Computed values

AlScCa2O in P4/mmm / r²SCAN / plasmonic figure of merit −ε′/ε″ at 633 nm 0.10 / percentage of solar radiation absorbed by an opaque slab 51 % / fraction of daylight transmitted by a 10-nm-thick film 31 % / hyperbolic spectral bandwidth Δ(ħω) 0.00 eV / mean imaginary dielectric constant ε₂ due to interband transitions at wavelengths of 800 to 2500 nm 19
GaYCa in Pnma / r²SCAN / plasmonic figure of merit −ε′/ε″ at 633 nm 0.06 / percentage of solar radiation absorbed by an opaque slab 45 % / fraction of daylight transmitted by a 10-nm-thick film 25 % / hyperbolic spectral bandwidth Δ(ħω) 0.00 eV / mean imaginary dielectric constant ε₂ due to interband transitions at wavelengths of 800 to 2500 nm 26